Calculations on AlCu(010) surface in P21/m (d_slab = 8.0 Å) with PET-OMAD-S (machine-learned potential) yield a surface formation energy of 1.37 J/m².
With HSE06+SOC, we obtain for free carriers (electrons) in Cu2HgSiSeS3 in Cm a max. power factor/τ (Seebeck magnitude ≥ 100 μV/K, T = 300 K) of 1.8 ×10¹⁰ W/(m K² s), a max. power factor/τ (Seebeck magnitude ≥ 100 μV/K, T = 600 K) of 5.3 ×10¹⁰ W/(m K² s) and a max. power factor/τ (Seebeck magnitude ≥ 100 μV/K, T = 900 K) of 27 ×10¹⁰ W/(m K² s).
Calculations on Y2Cu2O5 in C2/m with r²SCAN yield an rms vibrational amplitude of yttrium along a single axis at T = 0 K of 0.037 Å, an rms vibrational amplitude of copper along a single axis at T = 0 K of 0.039 Å and an rms vibrational amplitude of oxygen along a single axis at T = 0 K of 0.059 Å.
Calculations on wurtzite AlAs (-2.4% strain applied along the [0001] axis) with AM05 yield a strain energy E_s of 5.536 meV/atom and a uniaxial stress σ (positive in tension) of -3.172 GPa.
Calculations on gamma2-Mn5Al8(10-11) surface in R3m with r²SCAN yield a ΔE_ads of undissociated N2 at the r²SCAN level of -0.15 eV.
With GGA-PBEsol, we obtain for Cu2ZnSiO4 in C2/m a B_0 of 162 GPa.
Calculations on Ga_Zn in ZnGa3ON3 in P1 (1a site (0.49, 0.5, 0.5), in equilibrium with the host's decomposition products) with r2SCAN with HSE06 band edges yield a formation energy at the VBM for charge state +1 of -2.16 eV and a formation energy at the VBM for charge state 0 of 0.42 eV.
With r²SCAN, we obtain for Mo3Mn3Si2 in R32 a Fermi-level density of states of 0.56 per eV per atom.
Calculations on Zr7O11N2 in P1 with r²SCAN (remark: signs depend on the cell's orientation) yield a piezoelectric charge coefficient d21 of -1.7 pC/N, a piezoelectric charge coefficient d22 of 0.6 pC/N, a piezoelectric charge coefficient d23 of -0.2 pC/N, a piezoelectric charge coefficient d24 of 1.9 pC/N, a piezoelectric charge coefficient d25 of -3.4 pC/N and a piezoelectric charge coefficient d26 of -5.9 pC/N.
With r2SCAN+rVV10, we obtain for CdSnAsP in R3m a vibrational free energy at 50 K of 30 meV/atom, a vibrational free energy at 100 K of 24 meV/atom, a vibrational free energy at 298 K of -32 meV/atom, a vibrational free energy at 600 K of -178 meV/atom and a vibrational free energy at 1000 K of -431 meV/atom.
With r2SCAN+rVV10, we obtain for C2H10AlN in P21/c a principal component of the electric field gradient at the nitrogen site of -7.19 ×10²¹ V/m², a nitrogen electric field gradient (EFG) asymmetry parameter of 0.36, a N quadrupolar coupling constant C_Q (absolute value) of 3.56 MHz, a highest pure quadrupole resonance frequency of nitrogen of 2.99 MHz, a principal component of the electric field gradient at the aluminum site of 3.66 ×10²¹ V/m² and an aluminum electric field gradient (EFG) asymmetry parameter of 0.76.
With r2SCAN+SOC, we obtain for free carriers (electrons) in CuAuGa2S4 in I-4 (remark: The undoped crystal's own electrons and holes change the coefficient by 10 μV/K or more up to 10¹⁸ per cm³ at 900 K, and the second set's often at heavier doping and lower temperature too. Those values hang on the gap, and on giving electrons and holes the same relaxation time. r2SCAN usually makes a gap too narrow. HSE06 gives these bands a gap of 1.59 eV) a Seebeck coefficient at 600 K and a carrier concentration of 1e+18 cm⁻³ of -335 μV/K, a Seebeck coefficient at 600 K and a carrier concentration of 1e+19 cm⁻³ of -157 μV/K and a Seebeck coefficient at 600 K and a carrier concentration of 1e+20 cm⁻³ of -52 μV/K.
Calculations on free carriers (electrons) in β-CoO2H with HSE06+SOC yield a Seebeck coefficient at 600 K and a carrier concentration of 1e+18 cm⁻³ of -767 μV/K, a Seebeck coefficient at 600 K and a carrier concentration of 1e+19 cm⁻³ of -569 μV/K, a Seebeck coefficient at 600 K and a carrier concentration of 1e+20 cm⁻³ of -372 μV/K and a Seebeck coefficient at 600 K and a carrier concentration of 1e+21 cm⁻³ of -186 μV/K.
Calculations on Li2PdO2 in Immm with Boltzmann equation in r2SCAN+rVV10 yield a relative coherence contribution to the lattice thermal conductivity at room temperature (BTE, r2SCAN) of 0.96 %, a r2SCAN Boltzmann-transport lattice thermal conductivity anisotropy (highest/lowest direction) at room temperature of 2.79, a r2SCAN BTE phonon thermal conductivity κ_ph in the direction of poorest heat conduction at room temperature of 14.45 W m⁻¹ K⁻¹, a ⟨Γ/ω⟩ (phonon BTE, r2SCAN, 300 K) of 1.65 % and an average lattice thermal conductivity at room temperature from the Boltzmann transport equation with r2SCAN of 24.15 W m⁻¹ K⁻¹.
Calculations on AlB3N4 in P-43m with HSE yield a calculated band gap of 4.95 eV.
In experiments on YZn (Pm-3m), the superconducting temperature is 0.33 K. Calculations on B2 YZn with r²SCAN yield an electron–phonon coupling constant λ of 0.54, a share of the total EPC constant due to the three lowest-frequency phonon branches of 54 %, a critical temperature for superconductivity of 1.4 K, an anisotropic superconducting transition temperature of 1.7 K, a McMillan superconducting critical temperature of 1.5 K and an Allen–Dynes T_c of 1.6 K.